Calculated properties

DFT (r2SCAN) run on Y5RuRh2 in Pbam finished: E_form = -0.55 eV atom⁻¹
MACE-MPA-0 (machine-learned potential) run on HfZrIn in P4/nmm finished: E_form = -0.12 eV atom⁻¹
hybrid DFT (HSE06) run on Li11CuMo6O24 in P1 finished: E_form = -2.12 eV atom⁻¹
DFT (r2SCAN) run on PdAg6Au in P4/mmm finished: E_form = -0.07 eV atom⁻¹
DFT-PBEsol run on AuGeP in R3m finished: E_form = 0.20 eV atom⁻¹
r2SCAN-L run on Y3TaSe7 in Cmcm (remark: doubtful: it includes the strain energy of another functional's geometry) finished: E_form = -1.54 eV atom⁻¹
DFT (r2SCAN) run on DyMgIn in P-62m finished: E_form = -0.51 eV atom⁻¹
DFT (r2SCAN) run on SrLaRh2O6 in Imm2 finished: E_form = -2.11 eV atom⁻¹
r2SCAN+rVV10 run on MgGa2SnN4 in Pmn21 finished: E_form = -0.61 eV atom⁻¹
DFT (LDA) run on In3BP3As in R3m finished: E_form = 0.07 eV atom⁻¹
vdW-DF-cx run on TiVP in Pmmn (remark: doubtful: it includes the strain energy of another functional's geometry) finished: E_form = -1.11 eV atom⁻¹
DFT (r2SCAN) run on Y2RhCuGa4 in Amm2 finished: E_form = -0.73 eV atom⁻¹